Calculated properties

compound	space group	theory	remark	result
PbZrH3	Cmcm	PBE	-	unit cell volume (Z = 4) 260.7 Å³; volume per atom 13.04 Å³
GdBaO	P2_1/c	r2SCAN	-	unit cell volume (24 atoms) 849.1 Å³
Pt3BaAs	Cmcm	MACE-MPA-0 (machine-learned potential)	-	unit cell volume 417.1 Å³; number of formula units Z 4; volume per atom 20.85 Å³
magnesium hafnate	R32	PET-OMAD-S (machine-learned potential)	-	cell volume V (hexagonal axes, Z = 6) 362.9 Å³
Ba2ZrSnO6	Fm-3m	PBEsol	-	cell volume (Z = 4) 572.0 Å³; volume per atom 14.30 Å³
HfTiN2O	Cc	PBE	-	volume of the unit cell (Z = 4) 234.2 Å³
BiHgSrNa	F-43m	rev-vdW-DF2	-	unit cell volume (16 atoms) 484.6 Å³
B2AsP	P-4m2	PBEsol	-	volume of the unit cell 150.8 Å³; number of atoms in the cell 12
lanthanum aluminate	Imma	PBE+D3	-	conventional cell volume (Z = 4) 220.2 Å³
CsBrF	I4/mmm	PBEsol	-	unit cell volume 358.8 Å³; number of atoms in the cell 12
OsYGe3	I4mm	vdW-DF3-opt1	-	cell volume (10 atoms) 189.9 Å³
AuGaSe2	I-42m	PBE	-	volume of the unit cell (16 atoms) 539.3 Å³; volume per atom 33.70 Å³
CdTa2	I4/mmm	MS-B86bl	-	unit-cell volume 112.7 Å³; number of formula units Z 2
ordered Ge1.5Si1.5C	Pmm2	SevenNet-0 (machine-learned potential)	doubtful: it relaxed to a cell whose proportions differ from the given one's by over 8%	conventional cell volume 126.3 Å³; number of atoms in the cell 8
Zn5CaO6	P31m	PET-MAD-S 1.6+D3(BJ) (machine-learned potential)	-	cell volume V 149.1 Å³; number of formula units Z 1; volume per atom 12.43 Å³
ZrInCuTe4	Cmcm	r²SCAN+rVV10	-	unit cell volume (28 atoms) 849.2 Å³
Sn2Pd3Sb	Cmcm	r2SCAN	-	volume of the conventional unit cell 485.8 Å³; number of formula units Z 4
AlInO3	R-3c	PW91	-	cell volume (hexagonal axes, Z = 6) 310.1 Å³
AuLiPd2Sc2	Amm2	r2SCAN	-	conventional cell volume 206.8 Å³; number of formula units Z 2
Sc7ZrSi	Fmm2	r2SCAN	-	unit cell volume 812.8 Å³; number of formula units Z 4
ZrMoCr2C2	P4mm	PET-OMat-S (machine-learned potential)	-	volume of the unit cell (Z = 1) 71.44 Å³
ordered CoGe0.25Si0.75	R3	r2SCAN	-	volume of the conventional unit cell (hexagonal axes) 261.1 Å³; number of atoms in the cell 24
zinc-blende aluminum phosphide	F-43m	GFN1-xTB (tight binding)	-	unit-cell volume 172.0 Å³; number of atoms in the cell 8
Ga6Co5	Immm	PBEsol	-	unit cell volume 268.1 Å³; number of formula units Z 2
CdHgZnTe3	P3m1	PBEsol	-	volume of the conventional unit cell 193.7 Å³; number of formula units Z 1; volume per atom 32.28 Å³
CsFe2F7	P4/mmm	PBE	-	unit cell volume 164.8 Å³; number of formula units Z 1; volume per atom 16.48 Å³
Ti2N2O	I4/mmm	PET-OMAD-S (machine-learned potential)	-	cell volume 138.7 Å³; number of formula units Z 2
Al5Ni2PtCo2	I4mm	PBEsol	-	unit cell volume (40 atoms) 483.4 Å³
P2S7	P-1	PET-OMAD-S+D3(BJ) (machine-learned potential)	-	cell volume (Z = 2) 366.0 Å³; volume per atom 20.33 Å³
PtCaSb	P-6m2	r2SCAN	-	cell volume V 72.27 Å³; number of formula units Z 1
KCoO2	I-42d	r²SCAN+U	-	unit cell volume (16 atoms) 250.6 Å³; volume per atom 15.66 Å³
NiTi2ZrSi4	Pm	r2SCAN	-	volume of the conventional unit cell 124.3 Å³; number of atoms in the cell 8; volume per atom 15.54 Å³